First-principles data

Task: estimate the PET-MAD corrected by r2SCAN, by classical dynamics result for tetragonal NaTlF<sub>4</sub> (P4/mmm, No. 123) (element: F, temperature: 800, vacancies: 0).
Answer: log10 of F's tracer diffusion coefficient (or its upper limit) at 800 K in the perfect crystal, in dynamics under a potential corrected by DFT -5.13 cm²/s, log ionic conductivity of F (or its upper limit) at 800 K in the perfect crystal 0.23 log₁₀ of S/cm and activation energy of F's diffusion in the perfect crystal, in dynamics under a potential corrected by DFT 0.30 eV